DFT results

Zr2Mo2C3 [#12] by r²SCAN => unit cell volume (Z = 2) 184.1 Å³